Calculated properties

We ran DFT (r2SCAN) on Mn3CoSi4 (R3) and found that its energy above the convex hull is 44 meV atom⁻¹, its E_coh is 4.47 eV atom⁻¹, its electronic density of states at the Fermi level N(E_F) is 0.37 per eV per atom, its bare electronic specific heat coefficient γ is 6.88 mJ/(mol K²) and its density is 6.07 g/cm³. We ran DFT (r2SCAN) on Sr₄YZn₅ (P4/mmm) and found that its energy above the convex hull is 66 meV atom⁻¹, its E_coh is 2.07 eV atom⁻¹, its electronic density of states at the Fermi level N(E_F) is 0.70 per eV per atom, its bare electronic specific heat coefficient γ is 16.5 mJ/(mol K²) and its density is 4.60 g/cm³. When Y₃GaSe₂ (Immm) is calculated with DFT (r2SCAN), the energy above the convex hull is 2 meV atom⁻¹, the E_coh is 5.03 eV atom⁻¹, the electronic density of states at the Fermi level N(E_F) is 0.19 per eV per atom, the bare electronic specific heat coefficient γ is 2.76 mJ/(mol K²) and the density is 5.55 g/cm³. When Cu₃HfS₄ (Amm2) is calculated with DFT (r2SCAN), the energy above the convex hull is 43 meV atom⁻¹, the E_coh is 4.54 eV atom⁻¹, the electronic density of states at the Fermi level N(E_F) is 0.50 per eV per atom, the bare electronic specific heat coefficient γ is 9.36 mJ/(mol K²), the density is 5.77 g/cm³ and the formation energy per atom including spin-orbit coupling is -0.801 eV atom⁻¹. When Sc₄Co (I4₁/amd) is calculated with DFT (r2SCAN), the energy above the convex hull is 59 meV atom⁻¹, the E_coh is 4.23 eV atom⁻¹, the electronic density of states at the Fermi level N(E_F) is 1.02 per eV per atom, the bare electronic specific heat coefficient γ is 11.95 mJ/(mol K²) and the density is 3.59 g/cm³. When Sc₄Ni₃Cu₂ (C2/m) is calculated with DFT (r2SCAN), the energy above the convex hull is 95 meV atom⁻¹, the E_coh is 4.50 eV atom⁻¹, the electronic density of states at the Fermi level N(E_F) is 0.70 per eV per atom, the bare electronic specific heat coefficient γ is 14.85 mJ/(mol K²) and the density is 5.67 g/cm³. When Ca5Cu2Au (I4/mcm) is calculated with DFT (r2SCAN), the energy above the convex hull is 11 meV atom⁻¹, the E_coh is 3.00 eV atom⁻¹, the electronic density of states at the Fermi level N(E_F) is 0.55 per eV per atom, the bare electronic specific heat coefficient γ is 10.32 mJ/(mol K²), the density is 4.05 g/cm³ and the formation energy per atom including spin-orbit coupling is -0.301 eV atom⁻¹. We ran DFT (r2SCAN) on FeNi₂Pt (I4̄m2) and found that its energy above the convex hull is 32 meV atom⁻¹, its E_coh is 5.12 eV atom⁻¹, its electronic density of states at the Fermi level N(E_F) is 0.97 per eV per atom, its bare electronic specific heat coefficient γ is 9.16 mJ/(mol K²), its density is 12.49 g/cm³ and its formation energy per atom including spin-orbit coupling is -0.207 eV atom⁻¹. When Sc4InGaN2 (P-6m2) is calculated with DFT (r2SCAN), the energy above the convex hull is 77 meV atom⁻¹, the E_coh is 5.20 eV atom⁻¹, the electronic density of states at the Fermi level N(E_F) is 0.51 per eV per atom, the bare electronic specific heat coefficient γ is 9.60 mJ/(mol K²) and the density is 4.96 g/cm³. We ran DFT (r2SCAN) on Nb4Sn2C (Pbam) and found that its energy above the convex hull is 47 meV atom⁻¹, its E_coh is 6.01 eV atom⁻¹, its electronic density of states at the Fermi level N(E_F) is 0.48 per eV per atom, its bare electronic specific heat coefficient γ is 7.98 mJ/(mol K²), its density is 8.28 g/cm³ and its formation energy per atom including spin-orbit coupling is -0.321 eV atom⁻¹. When YScCu2Ga2 (P-3m1) is calculated with DFT (r2SCAN), the energy above the convex hull is 0.0 meV atom⁻¹, the E_coh is 4.18 eV atom⁻¹, the electronic density of states at the Fermi level N(E_F) is 0.35 per eV per atom, the bare electronic specific heat coefficient γ is 4.98 mJ/(mol K²) and the density is 6.24 g/cm³. When Hf₃Re₂Tl (P4/mmm) is calculated with DFT (r2SCAN), the energy above the convex hull is 0.0 meV atom⁻¹, the E_coh is 6.34 eV atom⁻¹, the electronic density of states at the Fermi level N(E_F) is 0.41 per eV per atom, the bare electronic specific heat coefficient γ is 5.82 mJ/(mol K²), the density is 16.13 g/cm³ and the formation energy per atom including spin-orbit coupling is -0.303 eV atom⁻¹. We ran DFT (r2SCAN) on Y₆Ge₂PS₃ (C2/m) and found that its energy above the convex hull is 15 meV atom⁻¹, its E_coh is 5.58 eV atom⁻¹, its electronic density of states at the Fermi level N(E_F) is 0.18 per eV per atom, its bare electronic specific heat coefficient γ is 5.0 mJ/(mol K²) and its density is 4.82 g/cm³. We ran DFT (r2SCAN) on Sc₃Au₄Zn₂ (Amm2) and found that its energy above the convex hull is 30 meV atom⁻¹, its E_coh is 3.90 eV atom⁻¹, its electronic density of states at the Fermi level N(E_F) is 0.69 per eV per atom, its bare electronic specific heat coefficient γ is 14.58 mJ/(mol K²), its density is 10.58 g/cm³ and its formation energy per atom including spin-orbit coupling is -0.743 eV atom⁻¹. When Mn2FeAl (Imm2) is calculated with DFT (r2SCAN), the energy above the convex hull is 25 meV atom⁻¹, the E_coh is 3.84 eV atom⁻¹, the electronic density of states at the Fermi level N(E_F) is 0.42 per eV per atom, the bare electronic specific heat coefficient γ is 3.96 mJ/(mol K²) and the density is 6.18 g/cm³. When Rb3Ce3GeS8 (R-3m) is calculated with r2SCAN+rVV10, the energy above the convex hull is 114 meV atom⁻¹, the E_coh is 4.66 eV atom⁻¹, the electronic density of states at the Fermi level N(E_F) is 0.92 per eV per atom, the bare electronic specific heat coefficient γ is 32.5 mJ/(mol K²) and the density is 3.78 g/cm³. We ran DFT (r2SCAN) on Zr₅TiAu₂ (P4̄m2) and found that its energy above the convex hull is 19 meV atom⁻¹, its E_coh is 5.36 eV atom⁻¹, its electronic density of states at the Fermi level N(E_F) is 0.86 per eV per atom, its bare electronic specific heat coefficient γ is 16.16 mJ/(mol K²), its density is 9.21 g/cm³ and its formation energy per atom including spin-orbit coupling is -0.389 eV atom⁻¹. When LaAu₃Al (P6₃/mmc) is calculated with DFT (r2SCAN), the energy above the convex hull is 62 meV atom⁻¹, the E_coh is 4.28 eV atom⁻¹, the electronic density of states at the Fermi level N(E_F) is 0.74 per eV per atom, the bare electronic specific heat coefficient γ is 8.70 mJ/(mol K²), the density is 11.73 g/cm³ and the formation energy per atom including spin-orbit coupling is -0.739 eV atom⁻¹. When Gd3GaN (Pm-3m) is calculated with DFT (r2SCAN), the energy above the convex hull is 0.0 meV atom⁻¹, the E_coh is 4.95 eV atom⁻¹, the electronic density of states at the Fermi level N(E_F) is 0.31 per eV per atom, the bare electronic specific heat coefficient γ is 3.65 mJ/(mol K²) and the density is 8.33 g/cm³. We ran DFT (r2SCAN) on TaNb₆Al (Pm3̄) and found that its energy above the convex hull is 0.0 meV atom⁻¹, its E_coh is 6.40 eV atom⁻¹, its electronic density of states at the Fermi level N(E_F) is 0.86 per eV per atom, its bare electronic specific heat coefficient γ is 16.24 mJ/(mol K²), its density is 8.88 g/cm³ and its formation energy per atom including spin-orbit coupling is -0.136 eV atom⁻¹. We ran DFT (r2SCAN) on NbPd₄Cu (C2/m) and found that its energy above the convex hull is 32 meV atom⁻¹, its E_coh is 4.76 eV atom⁻¹, its electronic density of states at the Fermi level N(E_F) is 0.48 per eV per atom, its bare electronic specific heat coefficient γ is 6.78 mJ/(mol K²) and its density is 10.92 g/cm³. We ran DFT (r2SCAN) on TiNi₁₄Sb (P4/mmm) and found that its energy above the convex hull is 57 meV atom⁻¹, its E_coh is 4.61 eV atom⁻¹, its electronic density of states at the Fermi level N(E_F) is 1.12 per eV per atom, its bare electronic specific heat coefficient γ is 42.2 mJ/(mol K²), its density is 9.13 g/cm³ and its formation energy per atom including spin-orbit coupling is -0.090 eV atom⁻¹. We ran DFT (r2SCAN) on LaYAgGa (F4̄3m) and found that its energy above the convex hull is 48 meV atom⁻¹, its E_coh is 3.91 eV atom⁻¹, its electronic density of states at the Fermi level N(E_F) is 0.64 per eV per atom, its bare electronic specific heat coefficient γ is 6.08 mJ/(mol K²) and its density is 6.57 g/cm³. When CoTi₂Se₄ (C2/m) is calculated with DFT (r2SCAN), the energy above the convex hull is 25 meV atom⁻¹, the E_coh is 4.55 eV atom⁻¹, the electronic density of states at the Fermi level N(E_F) is 0.46 per eV per atom, the bare electronic specific heat coefficient γ is 7.56 mJ/(mol K²) and the density is 5.88 g/cm³.